At the r2SCAN meta-GGA level, Ca2 N2 O11 Ti6 [Cm, #8] shows an energy above the convex hull of 69 meV atom⁻¹, a cohesive energy (E_coh) of 6.53 eV/atom and a density of 3.72 g/cm³.

According to r2SCAN+rVV10, C18H13BrSe [P-1, #2] has an energy above the convex hull of 177 meV atom⁻¹, a cohesive energy (E_coh) of 5.21 eV/atom and a density of 1.90 g/cm³.

At the r2SCAN meta-GGA level, germanium dioxide (GeO2) [Pna21, #33] shows an energy above the convex hull of 73 meV atom⁻¹, a cohesive energy (E_coh) of 4.93 eV/atom and a density of 3.76 g/cm³. In the lab, GeO2 (phase not stated) shows a cohesive energy of 5.01 eV per atom (heats of formation) and a density of 4.25 g/cm³.

At the r2SCAN meta-GGA level, Np2O(PO4)2 [Cmce] shows an energy above the convex hull of 0.0 meV atom⁻¹, a cohesive energy (E_coh) of 6.19 eV/atom, a density of 5.60 g/cm³ and a formation enthalpy with spin-orbit coupling of -3.029 eV/atom.